Calculated properties

optB88-vdW gives rhombohedral Cd2 Hf1 O6 Sn1 (space group R3) an energy of mixing from CdSnO3 and CdHfO3 in the R3c structure of -3.790 meV/atom.